| Formula | Space group | Functional | Electron effective mass [m_0] |
|---|---|---|---|
| MoSnF$_{5}$ | C2/c, No. 15 | r2SCAN+U | 0.87 |